First-principles data

We ran r2SCAN+D4 on Li$_{5}$NBr$_{2}$ (No. 71) (12 GPa) and found that its static ε$_{r}$ is 6.2.
When magnesium hexafluoroarsenate (No. 2) is calculated with r2SCAN and r2SCAN+rVV10, the static ε$_{r}$ is 4.0.
We ran DFT (r2SCAN) on Cs2I5Cl (R-3m) and found that its static ε$_{r}$ is 10.1.
We ran DFT (r2SCAN) on ordered AgCd$_{0.5}$Zn$_{1.5}$GaS$_{4}$ (No. 1) and found that its static ε$_{r}$ is 8.8.